Calculated properties

Calculations on orthorhombic Rb2VO2F3 (space group Pnma) with r2SCAN shifted to the HSE06 gap yield a photon energy hν at the 1 per micron onset of direct absorption of 5.11 eV, a calculated energy difference ΔE (absorption onset minus band gap) of 0.30 eV, a photon energy hν at the 10 per micron onset of direct absorption of 5.15 eV, a direct-transition absorption coefficient α(589 nm) of 0.00 per μm and a theoretical maximum power conversion efficiency of a 0.5 μm thick solar cell from direct absorption of 0.0 %.
Calculations on tetragonal Ba2Mg3CdAs4 (space group P-4m2) (carriers: both) with HSE06 with spin-orbit coupling where it matters, at 300 K yield an electron density-of-states effective mass (HSE06) of 0.58 mₑ and a HSE06 hole DOS mass of 1.97 mₑ.
With r²SCAN, we obtain for Ga2AsSb (space group R-3m) (remark: doubtful: it includes the strain energy of another functional's geometry) a heat of formation of 0.01 eV/atom.
With r²SCAN, we obtain for HgAl2Cl8 (space group C2/c) a band gap Eg neglecting spin-orbit coupling (r2SCAN) of 3.07 eV.
Calculations on the Fm-3m NaI(100)/F-43m AlP(100) interface, fit 2 with r2SCAN+rVV10 yield a shortest nearest-neighbor distance across the interface of 2.72 angstrom.
With r²SCAN, we obtain for the orthorhombic Y3Rh3Ga8 (001) surface (space group Immm) (terminated by YGa2 over 2 Ga) a vacuum work function of 3.99 eV.
Calculations on monoclinic Li2InRhO4 (space group P2/m) with HSE06 yield a calculated energy gap of 3.21 eV.
With HSE06, we obtain for monoclinic AuVTe4 (space group C2/m) a calculated energy gap of 0.00 eV.
Calculations on Fe6Ga2B (space group P-62m) with r²SCAN yield a heat of formation of -0.14 eV/atom.
With HSE06, we obtain for monoclinic KTlAgBr6 (space group C2) a calculated min. direct gap of 1.30 eV and a calculated band gap with SOC of 1.13 eV.
Calculations on rhombohedral BaPdPtZn (space group R3m) with r²SCAN yield a D(EF) with spin-orbit interaction of 0.40 per eV per atom.
Calculations on orthorhombic Fe2IrPt6 (space group Fmmm) with r²SCAN yield a shortest Fe–Pt bond length of 2.65 angstrom and a shortest Fe–Ir bond length of 2.67 angstrom.
With r²SCAN, we obtain for orthorhombic Li4CeO4 (space group Cmcm) a m*_DOS (electrons) of 27 mₑ, an electron effective density of states (Nc) at 300 K of 3.5e+21 per cm³, a CB1–CB2 separation of 0.00 eV, a valence-band hole effective mass of 1.9 mₑ, a mdh* of 2.4 mₑ and an effective valence band density of states (300 K) of 9.1e+19 per cm³.
Calculations on anti-K2NiF4-type Ca4Bi2O with HSE06 + spin-orbit coupling yield a Seebeck coefficient at zero doping and T = 600 K of 23 μV/K and a Seebeck coefficient at zero doping and T = 900 K of 40 μV/K.
With r²SCAN, we obtain for YFe2Ni (space group R-3m) a m(Fe) of 2.76 Bohr magnetons.
Calculations on alabandite (MnS) (geometry optimized with r2SCAN) with mBJ yield a calculated min. direct gap of 2.07 eV.
Calculations on F-43m BeTe(110) on Pnma LaCrO3(100) with r2SCAN+rVV10 yield a W_sep of 1.78 J/m2, a shortest nearest-neighbor distance across the interface of 1.56 angstrom and a dipole potential step across the interface of 1.70 eV.
With HSE12s, we obtain for a substitutional calcium impurity at the magnesium site in rhombohedral MgGa5 (space group R32) (25% Ca doping) (remark: doubtful) a D(E) averaged from about 0.4 eV below to about 0.4 eV above EF of 0.330 states/eV per atom.
Calculations on the (010) surface of BaScCuSe3 (space group P21/m) (6.0 Å film) with HSE06 yield an avg. NN distance rNN of 2.568 angstrom, a separation of the film's two opposite outermost atomic planes of 5.181 angstrom and a closest atom–atom distance of 2.351 angstrom.
Calculations on orthorhombic Sr3Zn6Sn5 (space group Pmmn) with r²SCAN yield a DOS at EF of 0.35 per eV per atom.
Calculations on AsO2 (space group C2/c) with r²SCAN yield a band gap Eg neglecting spin-orbit coupling (r2SCAN) of 2.61 eV.
Calculations on hexagonal CePt2Zn3 (space group P6/mmm) with MS1 (remark: doubtful: it includes the strain energy of another functional's geometry) yield a heat of formation of -0.70 eV/atom.
Calculations on orthorhombic PtInGa (space group Pnma) with r²SCAN yield an average QTAIM atomic volume of Pt of 24.8 Å^3, an average QTAIM atomic volume of In of 18.8 Å^3 and an average QTAIM atomic volume of Ga of 15.5 Å^3.
With r²SCAN, we obtain for monoclinic NiCu2Al2 (space group C2/c) a heat of formation of -0.34 eV/atom.
Calculations on holes in monoclinic C2H2BrN3Zn (space group P21/c) with HSE06 + spin-orbit coupling (remark: The holes are so heavy that they may hop rather than move in bands, which the calculation assumes) yield a Seebeck coefficient (1e+18 cm⁻³ doping, 900 K) of 827 μV/K, a Seebeck coefficient (1e+19 cm⁻³ doping, 900 K) of 629 μV/K, a Seebeck coefficient (1e+20 cm⁻³ doping, 900 K) of 430 μV/K and a Seebeck coefficient (1e+21 cm⁻³ doping, 900 K) of 230 μV/K.
Calculations on rhombohedral CdInPSe (space group R3m) with r2SCAN + spin-orbit coupling (remark: The undoped crystal's own electrons and holes change the coefficient by 10 μV/K or more up to 10¹⁸ per cm³ at 900 K, and the second set's often at heavier doping and lower temperature too. Those values hang on the gap, and on giving electrons and holes the same relaxation time. r2SCAN usually makes a gap too narrow. HSE06 gives these bands a gap of 1.29 eV) yield a thermopower S (undoped, a direction, 600 K) of -570 μV/K, a thermopower S (undoped, a direction, 900 K) of -368 μV/K, a Seebeck coefficient Sc of the undoped material at 600 K of -625 μV/K and a Seebeck coefficient Sc of the undoped material at 900 K of -385 μV/K.
With r2SCAN+rVV10, we obtain for HgCdSe2 (space group P3m1) (at 300 K) a lattice thermal conductivity κL of 0.85 W/mK, an isotopically pure lattice thermal conductivity of 0.86 W/mK, a lattice thermal conductivity including grain-boundary scattering (100 nm grains) of 0.71 W/mK, a lattice thermal diffusivity (D_lat) of 0.61 mm²/s, a ρc_v of 1.40 MJ/(m³ K) and a heat-capacity-weighted anharmonic linewidth (% of frequency) of 7.1.
With r2SCAN with HSE06 band edges, we obtain for trigonal Rb2TbYO4 (space group P-3m1) (remark: only lower bounds) a p-type limit of EF − EV of 0.37 eV and an n-type Fermi-level limit below the conduction band edge of 1.32 eV.
Calculations on CsSmMnSe3 (space group Cmcm) (at 300 K) with r2SCAN+rVV10 yield a median speed of heat-carrying phonons along the highest-κ direction of 1.2 km s⁻¹ and a median relaxation time of heat-carrying phonons along the highest-κ direction of 8.3 ps.
Calculations on Mg3MoO6 (space group R3) with r²SCAN yield an energy above the ground-state hull of 44 meV/atom, a cohesive energy (E_coh) of 5.42 eV/atom and a density ρ of 4.20 g/cm^3.
Calculations on SrNbF7 (space group P21/m) with r²SCAN yield a heat of formation of -3.73 eV/atom.
Calculations on orthorhombic La2Hf2O7 (space group Cmc21) with r²SCAN yield an energy separation ΔE to the next valence band of 0.00 eV.